compound	space group	functional	remark	computed minimum direct band gap [eV]
cubic Rb2ErGaF6	Fm-3m, #225	hybrid DFT (HSE06)	4f levels left out	5.12
monoclinic Ba2SrTaO6	P21/c, #14	hybrid DFT (HSE06)	-	0.42